Calculated properties

With r2SCAN with HSE06 band edges, we obtain for a Ge self-interstitial in tetragonal Sr₃GeO₅ [P4/ncc] (Δμ at the growth limit of lowest defect ΔHf) (remark: further charges may be stable) a formation energy in the +4 charge state with the Fermi level at the valence band maximum of -3.62 eV, a formation energy in the +1 charge state with the Fermi level at the valence band maximum of 1.96 eV, a formation energy in the 0 charge state with the Fermi level at the valence band maximum of 4.64 eV and a formation energy in the -1 charge state with the Fermi level at the valence band maximum of 8.56 eV.

With DFT-r2SCAN, we obtain for orthorhombic Pb₂MgWO₆ an rms vibrational amplitude of lead along a single axis at T = 298 K of 0.105 angstrom, an rms vibrational amplitude of magnesium along a single axis at T = 298 K of 0.079 angstrom, an rms vibrational amplitude of tungsten along a single axis at T = 298 K of 0.065 angstrom and an rms vibrational amplitude of oxygen along a single axis at T = 298 K of 0.096 angstrom.

Calculations on B on the Ta site in melt-quenched amorphous O₇₁.₄₃Ta₂₈.₅₇ (mean over sites, Fermi level at the valence band's top, against α-rhombohedral B and bcc Ta) with DFT-r2SCAN (remark: the same calculation in HSE06 failed its lab check; a learned potential made the glass) yield a ΔEf (charge state 0) of 5.77 eV, a ΔEf (charge state -1) of 7.22 eV and a ΔEf (charge state -2) of 7.62 eV.

Calculations on tetragonal Cs₂O₈IBr [I-4m2] (+1.5% biaxial strain parallel to (001), zero out-of-plane strain) with HSE06+BSE yield a lowest direct exciton binding energy of 2.914 eV and a lowest bright exciton energy of 3.134 eV.

Calculations on the tetragonal Cu₂FeSnS₄(001) surface [P-42m] (top layer half a layer of Cu, then 2 S) with DFT-r2SCAN yield a half the trace of the surface stress tensor (tensile positive) of -0.1 N/m.

With DFT-r2SCAN, we obtain for monoclinic NaYP₂O₇ [P2₁] a maximum clamped-film piezoelectric constant e31,f of 0.41 C/m2 and a maximum energy harvesting figure of merit of 2.5 GPa.

Calculations on Zr on the Sm site in cubic Sm₃Au₃Bi₄ [I-43d] (Δμ at the growth limit of lowest defect ΔHf) with r2SCAN+rVV10 with HSE06 band edges yield a formation energy in the +1 charge state with the Fermi level at the valence band maximum of 0.32 eV and a formation energy in the 0 charge state with the Fermi level at the valence band maximum of 1.09 eV.

Calculations on tetragonal LaNbGe [I4/mmm] with DFT-r2SCAN yield a total magnetic moment per atom of 0.00 Bohr magnetons per atom.

Calculations on cubic ScZrNiRu [F-43m] with DFT-r2SCAN yield an electron occupation of the 3d subshell per scandium atom of 1.8, an occupied Sc 3d band centre relative to EF of -2.42 eV, an electron occupation of the 4d subshell per zirconium atom of 3.0, an occupied Zr 4d band centre relative to EF of -2.67 eV, an electron occupation of the 3d subshell per nickel atom of 8.8 and an occupied Ni 3d band centre relative to EF of -2.22 eV.

With DFT-r2SCAN, we obtain for CaMgAu2Zn [I-4m2] a minimum Au–Zn interatomic distance of 2.68 angstrom, a minimum Mg–Au interatomic distance of 2.68 angstrom and a minimum Ca–Au interatomic distance of 3.21 angstrom.

With DFT-r2SCAN, we obtain for the orthorhombic La₂In₃Sn₃(011) surface [Pmmm] a work function Φ of 3.73 eV.

Calculations on monoclinic Y₆BiSb₃Te₂ [C2/m] with r2SCAN+rVV10 yield a hyperbolic spectral bandwidth Δ(ħω) of 0.00 eV and an average interband contribution to Im(ε) in the 800–2500 nm range of 2.1.